Calculated properties

| Formula | Symmetry | Functional | Result |
|---|---|---|---|
| rhombohedral NaMg₄As₃ | R-3m | r2SCAN shifted to the HSE06 gap | static index of refraction (electronic only) 2.75; electronic part of the relative permittivity (ε_el) 7.55; n(589 nm) 3.09; long-wavelength refractive-index anisotropy 0.095; optical anisotropy Δn (589 nm) 0.196; threshold energy for direct absorption of 1 per micrometer 1.81 eV |
| orthorhombic Hf₂TiN | Immm | DFT (r2SCAN) | shear modulus of elasticity 90 GPa; E 229 GPa |